DFT results

DFT (r2SCAN) predicts that the (11-20) surface of Sr7Al6ZrO18 (R-3) has a surface energy of 1.12 J m⁻².
r2SCAN+SOC predicts that Hg₅Se₄S (No. 160) (remark: The undoped crystal's own electrons and holes change the coefficient by 10 μV/K or more up to 10¹⁹ per cm³ at 300 K, up to 10²⁰ at 600 K and up to 10²⁰ at 900 K, and the second set's often at heavier doping and lower temperature too. Those values, of which some even have their sign reversed, hang on the overlap, and on giving electrons and holes the same relaxation time. r2SCAN can close a real gap) has a ni(300 K) of 3.9e+18 cm^-3, a ni(600 K) of 1.2e+19 cm^-3 and a ni(900 K) of 2.4e+19 cm^-3.
r2SCAN+rVV10 predicts that Cs₂KPb₂Cl₇ (No. 139) has an electron density-of-states effective mass of 0.97 mₑ, an effective density of states at the conduction band edge at 300 K of 2.4e+19 cm^-3, a CB1–CB2 separation of 0.00 eV, a hole effective mass mp* of 0.43 mₑ, a hole density-of-states effective mass of 0.89 mₑ and an effective valence band density of states (300 K) of 2.1e+19 cm^-3.
DFT (r2SCAN) predicts that LaNi2Sn (Pnma) has a magnitude of the Ni quadrupole coupling constant of 18.4 MHz, a highest NQR transition frequency for Ni of 9.51 MHz, an EFG tensor eigenvalue Vzz for Sn of 11.8 ×10²¹ V/m² and a quadrupole asymmetry parameter for tin of 0.35.
r2SCAN+rVV10 gives YBiZrO₄Cl₂ (No. 107) a mean atomic volume of 15.3 A^3/atom.
DFT (PBEsol) gives Ag₂Cu₃Al₈(110) surface (No. 65) (20.5 Å film) (remark: doubtful) a work function of 4.39 eV.
MS-B86bl gives MnFeIrSn (No. 47) a mean atomic volume of 14.8 A^3/atom.
DFT (r2SCAN) gives Ga2GeSbAs (Imm2) an ion-clamped dielectric constant (r²SCAN) of 15.02.
DFT (r2SCAN) gives Hf₂AuZn₆ (No. 164) a bandwidth of hyperbolic dispersion of 0.00 eV and a ⟨ε2^inter⟩ (800–2500 nm) of 45.
r2SCAN+rVV10 predicts that La₅As₄S (No. 71) has a bandwidth of hyperbolic dispersion of 0.00 eV and a ⟨ε2^inter⟩ (800–2500 nm) of 0.75.
DFT (r2SCAN) predicts that antiperovskite Sc₃AlN has a mean atomic volume of 17.1 A^3/atom.
hybrid DFT (HSE06) predicts that Ba₂MnS₃ (No. 62) (remark: not the ground state) has an effective mass of electrons of 0.59 mₑ.
SevenNet-0 (machine-learned potential) gives SrNiSiN (No. 129) (remark: doubtful: it relaxed to a cell whose proportions differ from the given one's by over 8%; without LO-TO splitting) a highest optical phonon frequency at Γ of 749 cm⁻¹.
DFT (r2SCAN) gives SrMgNiH₄ (No. 198) an average phonon frequency of the Sr atoms of 104 cm⁻¹, an average phonon frequency of the Mg atoms of 252 cm⁻¹, an average phonon frequency of the Ni atoms of 185 cm⁻¹ and an average phonon frequency of the H atoms of 957 cm⁻¹.
DFT (r2SCAN) gives YRh₂Zn₁₀ (No. 69) an imaginary part of the interband dielectric function at 3 eV of 13 and an imaginary part of the interband dielectric function at 5 eV of 6.5.
DFT (r2SCAN) predicts that TiCrAg (No. 129) has a Ti 3d contribution to N(EF) in states per eV per Ti atom of 0.40, a Cr 3d contribution to N(EF) in states per eV per Cr atom of 0.12 and an Ag 4d contribution to N(EF) in states per eV per Ag atom of 0.024.
r2SCAN+SOC predicts that p-type carriers in SnGeS₂ (No. 26) (remark: The undoped crystal's own electrons and holes change the coefficient by 10 μV/K or more up to 10¹⁸ per cm³ at 900 K, and the second set's often at heavier doping and lower temperature too. Those values hang on the gap, and on giving electrons and holes the same relaxation time. r2SCAN usually makes a gap too narrow. HSE06 gives these bands a gap of 1.28 eV) has a thermoelectric power (TEP) at 600 K with doping of 1e+18 per cubic centimetre of 572 μV K⁻¹, a thermoelectric power (TEP) at 600 K with doping of 1e+19 per cubic centimetre of 378 μV K⁻¹, a thermoelectric power (TEP) at 600 K with doping of 1e+20 per cubic centimetre of 212 μV K⁻¹ and a thermoelectric power (TEP) at 600 K with doping of 1e+21 per cubic centimetre of 111 μV K⁻¹.
r2SCAN and r2SCAN+rVV10 gives KSbSe₂ (No. 2) a highest polar longitudinal optical phonon frequency of 237 cm⁻¹.
DFT (PBEsol) gives RbLiHgTe₂ (No. 119) a K0 of 21 GPa.
r2SCAN and r2SCAN+rVV10 predicts that SiSeS (Ima2) has a high-frequency dielectric constant of 4.28, an ε_ion of 1.18, an optical refractive index of 2.07, a birefringence of 0.389, a sub-gap reflectivity R of 0.121 and an electronic dipole polarizability of 9.89 Å³ per formula unit.
DFT (r2SCAN) predicts that Cs₂Ce(BO₃)₂ (No. 166) has an E_hull of 27 meV/atom, a cohesion energy of 5.91 eV/atom and a crystal density of 4.70 g/cm³.
r2SCAN+rVV10 predicts that Fr₃AuPo (No. 176) has an EFG tensor eigenvalue Vzz for Fr of -12.5 ×10²¹ V/m², a quadrupole asymmetry parameter for francium of 0.25, an EFG tensor eigenvalue Vzz for Po of -9.86 ×10²¹ V/m² and a quadrupole asymmetry parameter for polonium of 0.00.
DFT (r2SCAN) gives Fe₃Co₄Ge₂ (No. 164) a L* value of 79, a CIELAB red-green coordinate a* of -2 and a CIELAB b* (+ yellow, − blue) of 5.
hybrid DFT (HSE06) predicts that K2LaCeS4 (P2/m) has a computed band gap Eg of 3.01 eV.